{"compound": "AuNi3Sc4", "space_group": "R-3m, #166", "method": "r²SCAN", "energy above hull (E_hull) [meV atom⁻¹]": 25, "atomization energy per atom [eV/atom]": 4.73, "density of states at the Fermi level [per eV per atom]": 0.64, "band-structure Sommerfeld coefficient γ_band [mJ/(mol K²)]": 12.08, "mass per unit volume [g/cm3]": 6.91, "formation energy per atom including spin-orbit coupling [eV/atom]": -0.554}
{"compound": "strontium monocarbide (SrC)", "space_group": "C2/m, #12", "method": "r2SCAN+rVV10", "energy above hull (E_hull) [meV atom⁻¹]": 71, "atomization energy per atom [eV/atom]": 4.92, "density of states at the Fermi level [per eV per atom]": 0.54, "band-structure Sommerfeld coefficient γ_band [mJ/(mol K²)]": 2.56, "mass per unit volume [g/cm3]": 3.00}